We ran r2SCAN on trigonal Pr$_3$Al$_4$Si$_6$ (space group P$\bar{3}$m1, trigonal) and found that its energy above hull is 19 meV/atom, its states at Fermi level is 0.29 per eV per atom, its unenhanced Sommerfeld coefficient is 9.0 mJ/(mol K²) and its density is 4.21 g/cm³.
We ran r2SCAN on L10 MnGa (space group P4/mmm) and found that its energy above hull is 0.0 meV/atom, its cohesive energy is 3.27 eV/atom, its states at Fermi level is 0.33 per eV per atom, its unenhanced Sommerfeld coefficient is 1.56 mJ/(mol K²) and its density is 7.33 g/cm³.
When CaPt2ZnGa (space group I-4m2) is calculated with r2SCAN, the energy above hull is 49 meV/atom, the cohesive energy is 4.39 eV/atom, the states at Fermi level is 0.36 per eV per atom, the unenhanced Sommerfeld coefficient is 4.25 mJ/(mol K²), the density is 10.03 g/cm³ and the formation energy with spin-orbit coupling is -0.809 eV/atom.
We ran PBEsol+DMFT on AlTaNi2 (space group P4/mmm) and found that its electronic heat capacity coefficient γ is 6.680 mJ/(mol K²). In the lab, AlTaNi2 (Heusler, Fm-3m) shows a Sommerfeld coefficient of 10.008 mJ/(mol K²).
We ran r2SCAN on monoclinic Ca$_2$SnO$_2$S$_2$ (space group C2/m, monoclinic) and found that its vibrational entropy (50 K) is 14.0 J/(mol K), its vibrational entropy (100 K) is 51.1 J/(mol K), its vibrational entropy (200 K) is 123.9 J/(mol K), its vibrational entropy (298 K) is 179.9 J/(mol K), its vibrational entropy (600 K) is 292.6 J/(mol K) and its vibrational entropy (1000 K) is 379.4 J/(mol K).
We ran PBEsol+DMFT on tetragonal AgNi$_6$Au (space group P4/mmm, tetragonal) and found that its electronic heat capacity coefficient γ is 147.92 mJ/(mol K²).
We ran r²SCAN+U on Mn2P2O7 (space group P21/c) and found that its isochoric heat capacity (50 K) is 30 J/(mol K), its isochoric heat capacity (100 K) is 79 J/(mol K), its isochoric heat capacity (200 K) is 145 J/(mol K), its isochoric heat capacity (298 K) is 184 J/(mol K), its isochoric heat capacity (600 K) is 239 J/(mol K) and its isochoric heat capacity (1000 K) is 260 J/(mol K).
When Hf2ZrP (space group Cmcm) is calculated with r2SCAN, the energy above hull is 2 meV/atom, the cohesive energy is 6.34 eV/atom, the states at Fermi level is 0.61 per eV per atom, the unenhanced Sommerfeld coefficient is 5.72 mJ/(mol K²), the density is 10.26 g/cm³ and the formation energy with spin-orbit coupling is -0.887 eV/atom.
When CdGaSbSe (space group R3m) is calculated with r²SCAN+rVV10, the isochoric heat capacity (50 K) is 40.4 J/(mol K), the isochoric heat capacity (100 K) is 71.6 J/(mol K), the isochoric heat capacity (200 K) is 90.8 J/(mol K), the isochoric heat capacity (298 K) is 95.6 J/(mol K), the isochoric heat capacity (600 K) is 98.8 J/(mol K) and the isochoric heat capacity (1000 K) is 99.2 J/(mol K).
We ran r²SCAN+rVV10 on PuSbTe (space group P4/nmm) and found that its energy above hull is 0.0 meV/atom, its cohesive energy is 4.14 eV/atom, its states at Fermi level is 0.17 per eV per atom, its unenhanced Sommerfeld coefficient is 1.20 mJ/(mol K²), its density is 9.52 g/cm³ and its formation energy with spin-orbit coupling is -1.115 eV/atom.
We ran r2SCAN on orthorhombic Y$_3$Pd$_2$Au (space group Cmmm, orthorhombic) and found that its energy above hull is 43 meV/atom, its cohesive energy is 4.89 eV/atom, its states at Fermi level is 0.63 per eV per atom, its unenhanced Sommerfeld coefficient is 8.88 mJ/(mol K²), its density is 8.52 g/cm³ and its formation energy with spin-orbit coupling is -0.902 eV/atom.
We ran r2SCAN on tetragonal Nb$_4$MoMn (space group P4/mmm, tetragonal) and found that its energy above hull is 47 meV/atom, its cohesive energy is 5.78 eV/atom, its states at Fermi level is 0.59 per eV per atom, its unenhanced Sommerfeld coefficient is 8.40 mJ/(mol K²) and its density is 8.84 g/cm³.